First-principles data

1. WTaGeSi3 (Cm): SOGGA11 unit cell volume (12 atoms) 179.8 Å³, volume per atom 14.98 Å³
2. C17Fe5NiO16 (P-1, No. 2): PET-OMat-S+D3(BJ) (machine-learned potential) unit cell volume (Z = 2) 1160 Å³, volume per atom 14.88 Å³
3. Nb5Pt (Cmmm, No. 65): MACE-MPA-0 (machine-learned potential) unit cell volume (12 atoms) 212.4 Å³, volume per atom 17.70 Å³
4. Na3FeO2 (Imm2, No. 44): r²SCAN unit cell volume 414.2 Å³, number of formula units Z 4
5. CaBiO2F (P2_1/m, No. 11): r²SCAN unit cell volume (10 atoms) 168.4 Å³
6. LuAgPb (P6_3mc, No. 186): PBEsol unit cell volume (6 atoms) 138.5 Å³
7. NbCoNiAl (F-43m): PBEsol unit cell volume 206.1 Å³, number of formula units Z 4
8. rock-salt VN (Fm-3m): LAK unit cell volume 74.08 Å³, number of formula units Z 4